Computed values

Within PBEsol+DMFT, PdCaSi (space group No. 129) is found to have a largest local d moment surviving at long times in the paramagnet of 0.015 μ_B, a largest instantaneous d-electron local moment of 0.700 μ_B and a quasiparticle mass renormalisation of 1.008. Ta3Fe (space group P4/mmm) was studied in PBEsol+DMFT, where its largest local d moment surviving at long times in the paramagnet equals 0.451 μ_B, its largest instantaneous d-electron local moment equals 1.815 μ_B and its quasiparticle mass renormalisation equals 1.359. Within PBEsol+DMFT, Pt7MnSi2 (space group No. 139) (uniaxial [001] strain of -2%) is found to have a largest local d moment surviving at long times in the paramagnet of 4.039 μ_B and a largest instantaneous d-electron local moment of 4.133 μ_B. Within PBEsol+DMFT, NiTe (space group No. 166) (uniaxial [1-100] strain of -1%) is found to have a largest local d moment surviving at long times in the paramagnet of 0.065 μ_B, a largest instantaneous d-electron local moment of 1.007 μ_B and a quasiparticle mass renormalisation of 1.316. GaCo3 (space group No. 221) ((001) in-plane biaxial strain of +1%) was studied in PBEsol+DMFT, where its largest local d moment surviving at long times in the paramagnet equals 0.766 μ_B, its largest instantaneous d-electron local moment equals 1.570 μ_B and its quasiparticle mass renormalisation equals 2.277. Within PBEsol+DMFT, NiNb (space group P21/m) is found to have a largest local d moment surviving at long times in the paramagnet of 0.154 μ_B, a largest instantaneous d-electron local moment of 1.753 μ_B and a quasiparticle mass renormalisation of 1.277. Within PBEsol+DMFT, NiIr2 (space group No. 63) is found to have a largest local d moment surviving at long times in the paramagnet of 0.144 μ_B, a largest instantaneous d-electron local moment of 1.063 μ_B and a quasiparticle mass renormalisation of 1.215. ordered W0.5Mo0.5C (space group No. 38) was studied in PBEsol+DMFT, where its largest local d moment surviving at long times in the paramagnet equals 0.066 μ_B, its largest instantaneous d-electron local moment equals 1.701 μ_B and its quasiparticle mass renormalisation equals 1.031. Within PBEsol+DMFT, PdNi5V2 (space group No. 139) is found to have a largest local d moment surviving at long times in the paramagnet of 1.117 μ_B, a largest instantaneous d-electron local moment of 2.146 μ_B and a quasiparticle mass renormalisation of 1.868. Within PBEsol+DMFT, NiPt4Fe4 (space group No. 139) is found to have a largest local d moment surviving at long times in the paramagnet of 2.451 μ_B and a largest instantaneous d-electron local moment of 2.738 μ_B. Within PBEsol+DMFT, ZrV4 (space group No. 87) is found to have a largest local d moment surviving at long times in the paramagnet of 0.401 μ_B, a largest instantaneous d-electron local moment of 1.964 μ_B and a quasiparticle mass renormalisation of 1.353. Within PBEsol+DMFT, Co5CuAl4 (space group P4/mmm) (at 10 GPa) is found to have a largest local d moment surviving at long times in the paramagnet of 0.312 μ_B, a largest instantaneous d-electron local moment of 1.387 μ_B and a quasiparticle mass renormalisation of 1.517. Pt3Mo (space group No. 221) (cell parameters taken from CrPt3) was studied in PBEsol+DMFT, where its largest local d moment surviving at long times in the paramagnet equals 0.716 μ_B, its largest instantaneous d-electron local moment equals 1.943 μ_B and its quasiparticle mass renormalisation equals 1.327. Within PBEsol+DMFT, a neutral Ta-on-Ru antisite in Ta2RuFe3 (space group P63/mmc) (36-atom cell) is found to have a largest local d moment surviving at long times in the paramagnet of 0.705 μ_B and a largest instantaneous d-electron local moment of 1.969 μ_B. Pd2Si3 (space group No. 194) was studied in PBEsol+DMFT, where its largest local d moment surviving at long times in the paramagnet equals 0.019 μ_B, its largest instantaneous d-electron local moment equals 0.783 μ_B and its quasiparticle mass renormalisation equals 1.008. Within PBEsol+DMFT, Ni4Co2MoMn (space group No. 123) (superlattice period 2 + 2) is found to have a largest local d moment surviving at long times in the paramagnet of 3.263 μ_B and a largest instantaneous d-electron local moment of 3.482 μ_B. RhLi2O3 (space group No. 71) was studied in PBEsol+DMFT, where its largest local d moment surviving at long times in the paramagnet equals 0.353 μ_B, its largest instantaneous d-electron local moment equals 1.364 μ_B and its quasiparticle mass renormalisation equals 1.388. NbTiVS6 (space group No. 8) was studied in PBEsol+DMFT, where its largest local d moment surviving at long times in the paramagnet equals 0.753 μ_B, its largest instantaneous d-electron local moment equals 1.877 μ_B and its quasiparticle mass renormalisation equals 1.470. GaMn2Ti (space group No. 225) ((001) in-plane biaxial strain of +2.4%) was studied in PBEsol+DMFT, where its largest local d moment surviving at long times in the paramagnet equals 2.159 μ_B and its largest instantaneous d-electron local moment equals 2.814 μ_B. Co3Pd4Ni (space group Pmm2) (-1% uniaxial strain along [010]) was studied in PBEsol+DMFT, where its largest local d moment surviving at long times in the paramagnet equals 1.736 μ_B and its largest instantaneous d-electron local moment equals 1.939 μ_B. RbFeGaF6 (space group P312) (+3.6% shear strain between [0001] and [1-100]) was studied in PBEsol+DMFT, where its largest local d moment surviving at long times in the paramagnet equals 3.925 μ_B and its largest instantaneous d-electron local moment equals 3.934 μ_B. A neutral Ni vacancy (next to 4 Fe and 8 Ni) in MnFeNi6 (space group P4/mmm) (32-atom cell) was studied in PBEsol+DMFT, where its largest local d moment surviving at long times in the paramagnet equals 3.428 μ_B and its largest instantaneous d-electron local moment equals 3.610 μ_B. a SnPd2Ti2(10-11) slab (space group No. 166) (slab thickness = 11.1 Å) was studied in PBEsol+DMFT, where its largest local d moment surviving at long times in the paramagnet equals 0.941 μ_B, its largest instantaneous d-electron local moment equals 1.844 μ_B and its quasiparticle mass renormalisation equals 1.671. Ni5PbAs (space group P4/mmm) was studied in PBEsol+DMFT, where its largest local d moment surviving at long times in the paramagnet equals 0.075 μ_B, its largest instantaneous d-electron local moment equals 0.980 μ_B and its quasiparticle mass renormalisation equals 1.429. tetrataenite (FeNi) was studied in PBEsol+DMFT (remark: not the ground state), where its largest local d moment surviving at long times in the paramagnet equals 2.006 μ_B and its largest instantaneous d-electron local moment equals 2.461 μ_B. MnAu6Ag2 (space group C2/m) was studied in PBEsol+DMFT, where its largest local d moment surviving at long times in the paramagnet equals 3.930 μ_B and its largest instantaneous d-electron local moment equals 4.007 μ_B. Ni4PdCo2Pt (space group No. 115) was studied in PBEsol+DMFT, where its largest local d moment surviving at long times in the paramagnet equals 1.471 μ_B, its largest instantaneous d-electron local moment equals 1.835 μ_B and its quasiparticle mass renormalisation equals 3.055. Within PBEsol+DMFT, ZnRuBaGe2 (space group No. 119) is found to have a largest local d moment surviving at long times in the paramagnet of 0.158 μ_B, a largest instantaneous d-electron local moment of 1.475 μ_B and a quasiparticle mass renormalisation of 1.115. Within PBEsol+DMFT, the point defect Fe_Sn in α-Sn (space group No. 227) (6.25% Fe doping) is found to have a largest local d moment surviving at long times in the paramagnet of 2.707 μ_B and a largest instantaneous d-electron local moment of 2.838 μ_B. La2Rh2SiGeN2 (space group Imma) (at 5 GPa) was studied in PBEsol+DMFT, where its largest local d moment surviving at long times in the paramagnet equals 0.049 μ_B, its largest instantaneous d-electron local moment equals 1.164 μ_B and its quasiparticle mass renormalisation equals 1.027. Within PBEsol+DMFT, HfV4CN4 (space group R3m) is found to have a largest local d moment surviving at long times in the paramagnet of 0.635 μ_B, a largest instantaneous d-electron local moment of 1.852 μ_B and a quasiparticle mass renormalisation of 1.563. Within PBEsol+DMFT, a Ni3Fe2Mn(1 0 0) slab (space group No. 129) (slab thickness = 3.5 Å) is found to have a largest local d moment surviving at long times in the paramagnet of 3.937 μ_B and a largest instantaneous d-electron local moment of 4.016 μ_B.